crystal & symmetry & case & functional & net moment [μB per atom] \\
\hline
PdGeSe & P2₁3 & - & DFT-LDA & 0.00 \\
CuAlCl4 & I-4 & - & HSE06 hybrid DFT & 0.00 \\
MgMoF₆ & C2/m & nanosheet, 2 layers & r²SCAN+D3(BJ) & 0.25 \\
HfCoAl2 & Cmcm & - & DFT-LDA & 0.00 \\
PbNiC₂O₆ & R3̄m & at 2.5 GPa & DFT (PBEsol) & 0.20 \\
SrZn₂O₃ & Immm & - & r2SCAN meta-GGA & 0.00 \\
CsRbOs₂O₈ & C2/m & - & r²SCAN+rVV10 & 0.17 \\
NaCaSb & F4̄3m & - & r2SCAN meta-GGA & 0.00 \\
VNi9Ga2 & P4/mmm & - & r2SCAN meta-GGA & 0.07 \\
FeRhF6 & R-3 & - & r²SCAN+U & 0.62 \\
LaCoGe & P4/nmm & -0.75% biaxial strain in the (001) plane & HSE06 hybrid DFT & 0.17 \\
Ba₃CoO₆ & C2/m & - & HSE12s & 0.30 \\